Simulation summary

Within DFT (r2SCAN), CdZn3O4(100) surface in Pmn21, #31 (outermost layer CdZnO2, subsurface O, from the bulk band edges) is found to have a surface ionisation energy of 5.67 eV.
Within r2SCAN+rVV10, Cs2AgNbSe4 in Fddd (at 300 K) is found to have a median speed of heat-carrying phonons along the highest-κ direction of 1.2 km s⁻¹ and a median phonon lifetime (heat-carrying modes, κ_max direction) of 4.0 ps.
betaI-lithium cobalt silicate(100) surface (outermost layer LiCoO2, subsurface SiO) was studied in r2SCAN+U, where its Co magnetic moment (topmost sites, within atomic spheres) equals 2.42 μB.
RbAlS3 in Cc, #9 was studied in DFT (r2SCAN), where its rigidity modulus equals 5 GPa and its E equals 15 GPa.
NaUCl4 in C2/m, #12 was studied in r2SCAN+rVV10, where its intralayer electron effective mass equals 2.2 m_0, its electron effective mass mn* (density of states) equals 1.5 m_0, its effective DOS Nc (T = 300 K) equals 4.7e+19 per cm³, its gap to the next-higher conduction band in the same spin channel equals 0.50 eV, its ΔE from CBM to opposite-spin CBM equals 0.67 eV and its mh* equals 9.9 m_0.
the lanthanum oxyselenide (0001) [P-3m1]/KLaO2(0001) [R-3m] heterojunction was studied in r2SCAN+rVV10 with HSE06 band edges, where its VBO (La2O2Se relative to KLaO2) equals -1.82 eV and its CBO (La2O2Se relative to KLaO2) equals -3.68 eV.
Within DFT (r2SCAN), Au5Ga2Sn2 in C2/m is found to have a real part of the dielectric function at 633 nm of -18 and an imaginary part of the relative permittivity at 633 nm of 20.
anti-Ruddlesden–Popper Ba4As2O was studied in r2SCAN with spin–orbit coupling (remark: The undoped crystal's own electrons and holes change the coefficient by 10 μV/K or more up to 10¹⁸ per cm³ at 900 K, and the second set's often at heavier doping and lower temperature too. Those values hang on the gap, and on giving electrons and holes the same relaxation time. r2SCAN usually makes a gap too narrow. HSE06 gives these bands a gap of 1.13 eV), where its undoped conductivity σ divided by scattering time τ at 600 K equals 0.00060 ×10¹⁸ per Ω m s and its undoped conductivity σ divided by scattering time τ at 900 K equals 0.022 ×10¹⁸ per Ω m s.
Within r2SCAN+U and HSE06, YFeF5 in C2/c is found to have a maximum polar-mode LO frequency ωLO of 630 cm⁻¹.
BaPtAl2 in R-3m was studied in DFT (r2SCAN), where its Ba atomic magnetic moment μ(Ba) equals 0.14 μB, its Pt atomic magnetic moment μ(Pt) equals 0.07 μB and its Al atomic magnetic moment μ(Al) equals 0.04 μB.
La2MgSiO6 in R-3 (at 300 K) was studied in DFT (r2SCAN), where its heat-carrier mean free path (median) equals 4.6 nm, its median speed of heat-carrying phonons equals 3.0 km s⁻¹ and its κ-weighted median phonon relaxation time equals 2.4 ps.
Cs2Zr(IO3)6 in R-3, #148 was studied in DFT (r2SCAN), where its basal-plane hole effective mass equals 4.3 m_0 and its c-axis hole effective mass equals 2.2 m_0.
The (105) surface of tetrairon nitride (Fe4N) in I4/mmm, #139 was studied in DFT (r2SCAN), where its surface energy γ equals 1.92 J m⁻².
Within DFT (r2SCAN), TaNb3C4 in Cmmm, #65 (remark: metallic, and in good metals electrons carry most of the heat) is found to have an electronic contribution to the thermal conductivity at 300 K (Wiedemann–Franz law) of 30 W/(m K), a ratio of bulk to shear moduli (K/G) of 1.45, a longitudinal elastic wave velocity (vl) of 8.07 km s⁻¹, a transverse elastic wave velocity vt of 4.83 km s⁻¹, a mean sound velocity vm of 5.35 km s⁻¹, a ΘD of 711 K and a κph,min of 2.0 W/(m K).
Within DFT (r2SCAN), Hf3AlB8 in P6/mmm, #191 is found to have an atomic volume of 9.6 Å3/atom.
Within DFT (r2SCAN), CuAuGa2O4 in P-6m2 (at 300 K) is found to have a frequency ω at which the normalized cumulative κL reaches 50% of 66 cm⁻¹ and a frequency ω at which the normalized cumulative κL reaches 90% of 205 cm⁻¹.
Within PBEsol+SOC, Hf2PdAl3 in R-3m, #166 is found to have a computed band gap Eg of 0.00 eV.
Within r2SCAN+rVV10, Ag5S3 in I4/m, #87 is found to have a calculated density of 6.73 g/cm3, an E_hull (compound itself excluded from the hull) of 10 meV atom⁻¹ and an atomisation energy per atom of 3.23 eV atom⁻¹.
Within r2SCAN+U, Tutton salt Tl2Ni(SO4)2·6H2O is found to have a d ln M/d ln V of -0.03 and a bulk modulus B of 29.3 GPa.
Within DFT (r2SCAN), GaY2Ag in Fm-3m, #225 (remark: without LO-TO splitting) is found to have a highest optical phonon frequency at Γ of 155 cm⁻¹.
SrCaPd4Sn2 in P-6m2, #187 was studied in DFT (r2SCAN), where its energy width ΔE of the hyperbolic window equals 0.00 eV and its average imaginary part of the interband relative permittivity (800–2500 nm) equals 8.7.
Within DFT-LDA, NbRu2Al in Fm-3m (+1.5% biaxial strain in the (001) plane) is found to have a frequency of the lowest Γ-point optical mode (negative values denote imaginary frequencies) of 195.0 cm⁻¹.
Within r2SCAN+rVV10, Rb4Y3ScS8 in R-3m, #166 is found to have an average QTAIM atomic volume of Rb of 26.8 Å³, an average QTAIM atomic volume of Y of 14.5 Å³, an average QTAIM atomic volume of Sc of 10.7 Å³ and an average QTAIM atomic volume of S of 32.3 Å³.
Within DFT (r2SCAN), dilute-limit Cu incorporation in HfMo7 in C2/m, #12 is found to have a solution energy of Cu relative to its pure element of 1.26 eV, an enthalpy of solution of Cu at saturation of 1.33 eV, a V(cell with one Cu solute) − V(pristine cell) of -6.9 Å³ and a heat of solution at saturation minus that from the element of 0.07 eV.